First-principles data

## NiSi2 deposited on ZnS (001)
r2SCAN with HSE06 band edges results
remark: this method failed a lab check: a barrier's change between two contacts on one III–V crystal; this method failed a lab check: a barrier's change between two nitrides or other such compounds on Si or Ge
n-type Schottky barrier: 1.56 eV
p-type Schottky barrier: 1.80 eV

## monoclinic BiCa in C2/m, no. 12
DFT-r2SCAN results
formation energy from the elements: -0.86 eV/atom

## tetragonal HfLi2Mg9Ni4O16 in I4/mmm, no. 139
DFT-r2SCAN results
volume: 9.3 A^3/atom

## monoclinic BiNaO8S2 in P2_1/m, no. 11
DFT-r2SCAN results
number of 2p electrons per oxygen atom in filled states: 4.9
centroid of the occupied O 2p PDOS (E_VBM = 0): -2.80 eV